First-principles data

ZrNbWN5 (Cmc2_1, No. 36)
functional: DFT (r2SCAN)
cell volume (Z = 4): 422.4 Å³
volume per atom: 13.20 Å³

CuAu-ordered In0.5Ga0.5Sb (P-4m2, No. 115)
functional: r²SCAN+rVV10
unit-cell volume: 126.4 Å³
number of atoms in the cell: 4

V2Pt3Zn (P4/mmm, No. 123)
functional: DFT (r2SCAN)
volume of the conventional unit cell (Z = 1): 85.86 Å³

BaPd3Sb5 (P6/mmm, No. 191)
functional: DFT (r2SCAN)
volume of the conventional unit cell: 239.0 Å³
number of atoms in the cell: 9
volume per atom: 26.56 Å³

Ti3MnRh2 (P4/mmm)
functional: DFT (r2SCAN)
unit cell volume (6 atoms): 84.60 Å³

LuHfIr2 (P4/mmm, No. 123)
functional: DFT (r2SCAN)
cell volume (4 atoms): 72.24 Å³
volume per atom: 18.06 Å³

Zn(HF)2(AsF6)2 (P-1, No. 2)
functional: r²SCAN+rVV10
cell volume: 221.3 Å³
number of formula units Z: 1

ZnBePN3 (Cc)
functional: r²SCAN+rVV10
volume of the conventional unit cell: 215.5 Å³
number of atoms in the cell: 24
volume per atom: 8.980 Å³

Hg8Tl (I4/mmm)
functional: r²SCAN+rVV10
unit cell volume: 461.0 Å³
number of formula units Z: 2
volume per atom: 25.61 Å³

ScPdZnAl (F-43m, No. 216)
functional: MACE-MPA-0 (machine-learned potential)
volume of the conventional unit cell: 261.1 Å³
number of formula units Z: 4

ordered Sn0.5Ge0.5S0.5Se1.5 (P2_1/m, No. 11)
functional: rev-vdW-DF2
conventional cell volume: 286.5 Å³
number of atoms in the cell: 12

MoO3-II (P2_1/m, No. 11)
functional: rev-vdW-DF2
unit-cell volume (8 atoms): 102.1 Å³

Sc2Al3AgSe8 (Imm2, No. 44)
functional: SCAN+rVV10
volume of the conventional unit cell (28 atoms): 642.9 Å³
volume per atom: 22.96 Å³

MgIrCuZn (Pmmm, No. 47)
functional: SevenNet-l3i5 (machine-learned potential)
remark: doubtful: it relaxed to a cell whose proportions differ from the given one's by over 8%
unit-cell volume: 57.52 Å³
number of atoms in the cell: 4

LaMg7 (P-6m2, No. 187)
functional: DFT (r2SCAN)
unit cell volume (Z = 1): 204.5 Å³

NiIn2S4 (P-3m1)
functional: r²SCAN+rVV10
unit-cell volume (Z = 1): 155.9 Å³

Fe3Co4Sn2 (P-3m1)
functional: DFT-PBEsol
volume of the conventional unit cell (Z = 1): 113.8 Å³

corundum-type V2O3 (R-3c, No. 167)
functional: DFT (r2SCAN)
volume of the unit cell (hexagonal axes, Z = 6): 300.1 Å³

Cd3Hg4Se2Te5 (R3m, No. 160)
functional: DFT (r2SCAN)
conventional cell volume (hexagonal axes, 42 atoms): 1410 Å³

Sr2RhAgN (P4/mmm, No. 123)
functional: DFT (r2SCAN)
cell volume V: 111.1 Å³
number of formula units Z: 1

VNiSi (F-43m, No. 216)
functional: rSCAN
volume of the unit cell (Z = 4): 161.8 Å³

YCuZn4 (R3m, No. 160)
functional: SG4
volume of the unit cell (hexagonal axes, Z = 3): 287.6 Å³

KMgPO4 (P2_1/c, No. 14)
functional: PET-OMAD-S (machine-learned potential)
volume of the unit cell: 829.4 Å³
number of atoms in the cell: 56

Zr4Ir7Ge6 (Im-3m, No. 229)
functional: DFT (r2SCAN)
unit cell volume (34 atoms): 548.4 Å³

LiInUSe3 (P21/m)
functional: r²SCAN+rVV10
unit cell volume (Z = 2): 329.6 Å³
volume per atom: 27.47 Å³

K3TlPb4O6 (R3, No. 146)
functional: DFT (r2SCAN)
unit cell volume (hexagonal axes): 920.2 Å³
number of formula units Z: 3

In2Ag3Sn2 (C2/m)
functional: PET-OMat-S (machine-learned potential)
remark: doubtful
conventional cell volume (14 atoms): 323.2 Å³

Cd2B5O9At·H2O (P1, No. 1)
functional: DFT (r2SCAN)
unit cell volume (Z = 1): 215.2 Å³

W2FeB2 (P4/mbm, No. 127)
functional: SevenNet-l3i5 (machine-learned potential)
unit-cell volume (Z = 2): 105.2 Å³

CsMgCl3 (P6_3/mmc, No. 194)
functional: r²SCAN+rVV10
volume of the conventional unit cell: 274.0 Å³
number of atoms in the cell: 10

γ-InSe (R3m, No. 160)
functional: PET-OMat-S+D3(BJ) (machine-learned potential)
unit cell volume (hexagonal axes): 351.4 Å³
number of formula units Z: 6
volume per atom: 29.28 Å³

AgNi2VS4 (P-42m)
functional: DFT (r2SCAN)
volume of the conventional unit cell: 165.0 Å³
number of atoms in the cell: 8